L21 Co2GaNb, gap: HSE06 by Meep, on r2SCAN → mask's best-focus shift between two pitches 8.6 nm, contrast for dense lines and spaces on the mask 93.8 %